Simulation summary

formula & space group & theory & mean energy of the filled lead 6s states measured from the valence band edge [eV] & lead 6p occupation number per atom & sulfur 3p occupation number per atom & mean energy of the filled sulfur 3p states measured from the valence band edge [eV] \\
\hline
KTlPbS2 & C2/m, No. 12 & r2SCAN+rVV10 & -7.29 & 1.7 & 4.8 & -1.85 \\